First-principles data

r²SCAN+rVV10 with HSE06 band edges run on Ag2ZnSiTe4 [I-4], H interstitial, in the growth that favours it most finished: formation energy ΔE_f with the Fermi level at the center of the bandgap = 1.45 eV